Calculated properties

Calculations on orthorhombic F3HTl2 (Immm) with r²SCAN+rVV10 yield a Tl 6s electron count per atom (filled states) of 1.8, a normalized first moment of the occupied Tl 6s projected density of states about the VBM of -2.70 eV, a Tl 6p electron count per atom (filled states) of 0.5, a normalized first moment of the occupied Tl 6p projected density of states about the VBM of -3.33 eV, a H 1s electron count per atom (filled states) of 0.3 and a normalized first moment of the occupied H 1s projected density of states about the VBM of -7.47 eV. With r²SCAN, we obtain for ScNi2Rh (P4/mmm) a Sc 3d electron count per atom (filled states) of 2.0, a scandium 3d band centre (filled states only, Fermi level at zero) of -2.50 eV, a Ni 3d electron count per atom (filled states) of 8.8, a nickel 3d band centre (filled states only, Fermi level at zero) of -1.79 eV, a Rh 4d electron count per atom (filled states) of 8.4 and a rhodium 4d band centre (filled states only, Fermi level at zero) of -2.55 eV. Calculations on monoclinic Ba5O15ScTi4 (Cm) with r²SCAN yield a Ba 5p electron count per atom (filled states) of 5.9, a barium 5p band centre (filled states only, Fermi level at zero) of -10.07 eV, a Sc 3d electron count per atom (filled states) of 1.3, a scandium 3d band centre (filled states only, Fermi level at zero) of -2.18 eV, a Ti 3d electron count per atom (filled states) of 2.0 and a titanium 3d band centre (filled states only, Fermi level at zero) of -2.75 eV. Calculations on C19H13BrO (P-1) with r²SCAN+rVV10 yield a C 2p electron count per atom (filled states) of 2.8, a normalized first moment of the occupied C 2p projected density of states about the VBM of -4.76 eV, a H 1s electron count per atom (filled states) of 0.7, a normalized first moment of the occupied H 1s projected density of states about the VBM of -5.79 eV, an O 2p electron count per atom (filled states) of 4.6 and a normalized first moment of the occupied O 2p projected density of states about the VBM of -3.01 eV. Calculations on triclinic C11H18EuI2N4O3 (P-1) with r²SCAN+rVV10 yield an I 5p electron count per atom (filled states) of 5.6 and a normalized first moment of the occupied I 5p projected density of states about the VBM of -2.39 eV. Calculations on orthorhombic CuNi14Rh (Amm2) with r²SCAN yield a Ni 3d electron count per atom (filled states) of 8.8, a nickel 3d band centre (filled states only, Fermi level at zero) of -2.29 eV, a Rh 4d electron count per atom (filled states) of 8.4, a rhodium 4d band centre (filled states only, Fermi level at zero) of -3.25 eV, a Cu 3d electron count per atom (filled states) of 9.7 and a copper 3d band centre (filled states only, Fermi level at zero) of -3.13 eV. With r²SCAN, we obtain for hexagonal C2GaSnV4 (P-6m2) a V 3d electron count per atom (filled states) of 3.9, a vanadium 3d band centre (filled states only, Fermi level at zero) of -2.60 eV, a Ga 4s electron count per atom (filled states) of 1.2, a gallium 4s band centre (filled states only, Fermi level at zero) of -6.48 eV, a Ga 4p electron count per atom (filled states) of 2.3 and a gallium 4p band centre (filled states only, Fermi level at zero) of -3.26 eV. Calculations on monoclinic C11H11I2N5O4 (C2/c) with r²SCAN+rVV10 yield a N 2p electron count per atom (filled states) of 3.3, a normalized first moment of the occupied N 2p projected density of states about the VBM of -4.71 eV, an I 5p electron count per atom (filled states) of 4.7 and a normalized first moment of the occupied I 5p projected density of states about the VBM of -1.49 eV. Calculations on La5Ir2AuIn2 (P4/mbm) with r²SCAN yield an Au 5d electron count per atom (filled states) of 9.6, a gold 5d band centre (filled states only, Fermi level at zero) of -4.98 eV, an In 5s electron count per atom (filled states) of 1.3, an indium 5s band centre (filled states only, Fermi level at zero) of -5.22 eV, an In 5p electron count per atom (filled states) of 2.0 and an indium 5p band centre (filled states only, Fermi level at zero) of -1.53 eV. Calculations on cubic AlPdRhSc (F-43m) with r²SCAN yield a Sc 3d electron count per atom (filled states) of 1.8, a scandium 3d band centre (filled states only, Fermi level at zero) of -2.97 eV, a Rh 4d electron count per atom (filled states) of 8.5, a rhodium 4d band centre (filled states only, Fermi level at zero) of -2.85 eV, a Pd 4d electron count per atom (filled states) of 9.3 and a palladium 4d band centre (filled states only, Fermi level at zero) of -4.02 eV. With r²SCAN, we obtain for orthorhombic Cu7SrZn5 (Imm2) a Cu 3d electron count per atom (filled states) of 9.8, a copper 3d band centre (filled states only, Fermi level at zero) of -3.06 eV, a Zn 3d electron count per atom (filled states) of 10 and a zinc 3d band centre (filled states only, Fermi level at zero) of -7.70 eV. Calculations on orthorhombic BiHfO6Zr (Cmm2) with r²SCAN yield a Bi 6s electron count per atom (filled states) of 1.4, a normalized first moment of the occupied Bi 6s projected density of states about the VBM of -8.65 eV, a Bi 6p electron count per atom (filled states) of 1.1, a normalized first moment of the occupied Bi 6p projected density of states about the VBM of -4.85 eV, a Hf 5d electron count per atom (filled states) of 1.6 and a normalized first moment of the occupied Hf 5d projected density of states about the VBM of -3.99 eV. Calculations on orthorhombic IrOTi3 (Cmcm) with r²SCAN yield a Ti 3d electron count per atom (filled states) of 2.8, a titanium 3d band centre (filled states only, Fermi level at zero) of -2.28 eV, an Ir 5d electron count per atom (filled states) of 7.9, an iridium 5d band centre (filled states only, Fermi level at zero) of -3.74 eV, an O 2p electron count per atom (filled states) of 4.9 and an oxygen 2p band centre (filled states only, Fermi level at zero) of -7.72 eV. Calculations on C2H5CuINS (P31c) with r²SCAN+rVV10 yield a N 2p electron count per atom (filled states) of 3.9, a normalized first moment of the occupied N 2p projected density of states about the VBM of -7.73 eV, a H 1s electron count per atom (filled states) of 0.6, a normalized first moment of the occupied H 1s projected density of states about the VBM of -7.21 eV, a Cu 3d electron count per atom (filled states) of 9.8 and a normalized first moment of the occupied Cu 3d projected density of states about the VBM of -1.47 eV. With r²SCAN, we obtain for hexagonal LiNdSn (P63mc) a Nd 5d electron count per atom (filled states) of 2.1, a neodymium 5d band centre (filled states only, Fermi level at zero) of -1.61 eV, a Sn 5s electron count per atom (filled states) of 1.4, a tin 5s band centre (filled states only, Fermi level at zero) of -6.96 eV, a Sn 5p electron count per atom (filled states) of 3.4 and a tin 5p band centre (filled states only, Fermi level at zero) of -1.52 eV. Calculations on rhombohedral S3Sc8Se4Si (R-3m) with r²SCAN yield a Sc 3d electron count per atom (filled states) of 1.9, a scandium 3d band centre (filled states only, Fermi level at zero) of -3.28 eV, a Si 3p electron count per atom (filled states) of 3.4, a silicon 3p band centre (filled states only, Fermi level at zero) of -2.46 eV, a Se 4p electron count per atom (filled states) of 4.8 and a selenium 4p band centre (filled states only, Fermi level at zero) of -4.83 eV.